Computed values

According to HSE06 + SOC, Mg3SrSi2 (No. 12) has a lowest principal conductivity over scattering time at 300 K without doping of 33 ×10¹⁸ per Ω m s, a lowest principal conductivity over scattering time at 600 K without doping of 33 ×10¹⁸ per Ω m s and a lowest principal conductivity over scattering time at 900 K without doping of 33 ×10¹⁸ per Ω m s.
According to HSE06 + SOC, SnCuSbSe3 (No. 11) has an intrinsic σ/τ at 300 K of 1.4e-05 ×10¹⁸ per Ω m s, an intrinsic σ/τ at 600 K of 0.025 ×10¹⁸ per Ω m s and an intrinsic σ/τ at 900 K of 0.38 ×10¹⁸ per Ω m s.
According to HSE06 + SOC, AgSn2TeS3 (R-3m) has an intrinsic electrical conductivity in the a direction divided by the relaxation time at 300 K of 0.00015 ×10¹⁸ per Ω m s, an intrinsic electrical conductivity in the a direction divided by the relaxation time at 600 K of 0.058 ×10¹⁸ per Ω m s, an intrinsic electrical conductivity in the a direction divided by the relaxation time at 900 K of 0.56 ×10¹⁸ per Ω m s, an intrinsic electrical conductivity in the c direction divided by the relaxation time at 300 K of 0.00032 ×10¹⁸ per Ω m s, an intrinsic electrical conductivity in the c direction divided by the relaxation time at 600 K of 0.12 ×10¹⁸ per Ω m s and an intrinsic electrical conductivity in the c direction divided by the relaxation time at 900 K of 0.99 ×10¹⁸ per Ω m s.
According to HSE06 + SOC, ZrSeS (No. 156) has an intrinsic σ/τ at 600 K of 0.00010 ×10¹⁸ per Ω m s and an intrinsic σ/τ at 900 K of 0.0094 ×10¹⁸ per Ω m s.